{"formula": "Li2 Mg1 Se4 Sn1", "sg": "No. 10", "xc": "r²SCAN", "unit cell volume [Å³]": 168.0, "number of atoms in the cell": 8, "volume per atom [Å³]": 21.01}
{"formula": "Al5 Hf1 Ni2", "sg": "No. 139", "xc": "r²SCAN", "unit-cell volume (Z = 2) [Å³]": 228.5}
{"formula": "YScIn2N4", "sg": "Cm", "xc": "LDA", "unit cell volume [Å³]": 198.5, "number of formula units Z": 2}
{"formula": "Zn2SSe", "sg": "P63mc", "xc": "PET-OMat-S (machine-learned potential)", "cell volume [Å³]": 175.1, "number of atoms in the cell": 8}
{"formula": "Al2 N4 Sc1 Y1", "sg": "No. 99", "xc": "r²SCAN", "conventional cell volume [Å³]": 88.48, "number of atoms in the cell": 8}
{"formula": "La1 Li1 O2", "sg": "No. 14", "xc": "GGA-PBE", "cell volume [Å³]": 213.0, "number of formula units Z": 4}
{"formula": "S3 Se1 Sn2", "sg": "No. 156", "xc": "PBE+D3(BJ)", "unit cell volume [Å³]": 139.8, "number of formula units Z": 1, "volume per atom [Å³]": 23.30}
{"formula": "Al24 Pt1 Ti7", "sg": "No. 123", "xc": "r²SCAN", "cell volume V [Å³]": 497.6, "number of formula units Z": 1}